RhIrAl2 (P4/mmm) was studied in derived from r²SCAN and from the RPA on formation and cohesion (on r²SCAN's orbitals), where its negative of the RPA formation enthalpy per unit volume equals 12.71 kJ/cm³.